According to r2SCAN meta-GGA, Cs2SnAs2O6 (space group P-3m1) (at 300 K) has a cubic anharmonicity of the forces at classical thermal amplitudes as a percentage of the harmonic term of 17, a percent 4-phonon contribution to τ⁻¹ of heat-carrying phonons of 12 and a 100 × κC/(κP + κC) of 8.
According to r2SCAN meta-GGA, monoclinic Ba3La2(CO3)5F2 (space group No. 12) (absolute temperature 300 K) has a cubic anharmonicity of the forces at classical thermal amplitudes as a percentage of the harmonic term of 14 and a 100 × κC/(κP + κC) of 44.
According to r2SCAN+rVV10, tetragonal AgAl5Te8 (space group No. 111) (absolute temperature 300 K) has a cubic anharmonicity of the forces at classical thermal amplitudes as a percentage of the harmonic term of 19, a percent 4-phonon contribution to τ⁻¹ of heat-carrying phonons of 14 and a 100 × κC/(κP + κC) of 4.
At the r2SCAN meta-GGA level, CaHfSi2O7 (space group C2) (at 600 K) shows a cubic anharmonicity of the forces at classical thermal amplitudes as a percentage of the harmonic term of 19, a percent 4-phonon contribution to τ⁻¹ of heat-carrying phonons of 26 and a 100 × κC/(κP + κC) of 34.
At the r2SCAN+U level, orthorhombic CrO (chromium(II) oxide) (space group No. 66) (absolute temperature 300 K) shows a cubic anharmonicity of the forces at classical thermal amplitudes as a percentage of the harmonic term of 17, a percent 4-phonon contribution to τ⁻¹ of heat-carrying phonons of 15 and a 100 × κC/(κP + κC) of 0.00.
At the r2SCAN+rVV10 level, monoclinic K2Sc2SnS6 (space group No. 12) (absolute temperature 600 K) shows a cubic anharmonicity of the forces at classical thermal amplitudes as a percentage of the harmonic term of 28, a percent 4-phonon contribution to τ⁻¹ of heat-carrying phonons of 10 and a 100 × κC/(κP + κC) of 22.
At the r2SCAN meta-GGA level, tetragonal Mg2CdZnS4 (space group No. 121) (absolute temperature 300 K) shows a cubic anharmonicity of the forces at classical thermal amplitudes as a percentage of the harmonic term of 21, a percent 4-phonon contribution to τ⁻¹ of heat-carrying phonons of 10 and a 100 × κC/(κP + κC) of 1.
According to r2SCAN meta-GGA, trigonal BaRhAsO6 (space group No. 149) (absolute temperature 600 K) has a cubic anharmonicity of the forces at classical thermal amplitudes as a percentage of the harmonic term of 20, a percent 4-phonon contribution to τ⁻¹ of heat-carrying phonons of 11 and a 100 × κC/(κP + κC) of 11.
According to r2SCAN+U, MnSnF6 (space group R-3) (at 300 K) has a cubic anharmonicity of the forces at classical thermal amplitudes as a percentage of the harmonic term of 20, a percent 4-phonon contribution to τ⁻¹ of heat-carrying phonons of 19 and a 100 × κC/(κP + κC) of 10.
At the r2SCAN meta-GGA level, La2O2(O2) (space group C2/m) (at 600 K) shows a cubic anharmonicity of the forces at classical thermal amplitudes as a percentage of the harmonic term of 26, a percent 4-phonon contribution to τ⁻¹ of heat-carrying phonons of 9 and a 100 × κC/(κP + κC) of 7.
According to r2SCAN meta-GGA, orthorhombic Mn2SnS4 (space group No. 65) (absolute temperature 300 K) has a cubic anharmonicity of the forces at classical thermal amplitudes as a percentage of the harmonic term of 20, a percent 4-phonon contribution to τ⁻¹ of heat-carrying phonons of 8 and a 100 × κC/(κP + κC) of 9.
At the r2SCAN+U level, Mg2FeNbO6 (space group R3) (at 600 K) shows a cubic anharmonicity of the forces at classical thermal amplitudes as a percentage of the harmonic term of 21, a percent 4-phonon contribution to τ⁻¹ of heat-carrying phonons of 9 and a 100 × κC/(κP + κC) of 18.
At the r2SCAN+rVV10 level, rhombohedral Y4AgBiS8 (space group No. 160) (absolute temperature 600 K) shows a cubic anharmonicity of the forces at classical thermal amplitudes as a percentage of the harmonic term of 29, a percent 4-phonon contribution to τ⁻¹ of heat-carrying phonons of 21 and a 100 × κC/(κP + κC) of 27.
At the r2SCAN+U level, V2O3F (space group Amm2) (at 300 K) shows a cubic anharmonicity of the forces at classical thermal amplitudes as a percentage of the harmonic term of 17, a percent 4-phonon contribution to τ⁻¹ of heat-carrying phonons of 6 and a 100 × κC/(κP + κC) of 2.
At the r2SCAN+U level, rhombohedral CrMoO3 (space group No. 148) (absolute temperature 300 K) shows a cubic anharmonicity of the forces at classical thermal amplitudes as a percentage of the harmonic term of 15, a percent 4-phonon contribution to τ⁻¹ of heat-carrying phonons of 2 and a 100 × κC/(κP + κC) of 1.
According to r2SCAN meta-GGA, orthorhombic ZnMnCrS4 (space group No. 74) (absolute temperature 300 K) has a cubic anharmonicity of the forces at classical thermal amplitudes as a percentage of the harmonic term of 18, a percent 4-phonon contribution to τ⁻¹ of heat-carrying phonons of 5 and a 100 × κC/(κP + κC) of 3.